Simulation summary

At the r2SCAN+U and HSE06 level, monoclinic CrO8P2Sb (P2_1/m, No. 11) shows an electronic permittivity of 3.43, an ionic permittivity of 8.13, a refractive index of 1.85, a birefringence of 0.115, a reflectance below the gap of 0.089 and an electronic polarisability of 16.2 Å³ per formula unit.
According to HSE06 hybrid DFT, monoclinic AlO6VY2 (P2_1/c, No. 14) has an electronic permittivity of 4.12, a refractive index of 2.03, a birefringence of 0.014, a reflectance below the gap of 0.116 and an electronic polarisability of 13.1 Å³ per formula unit.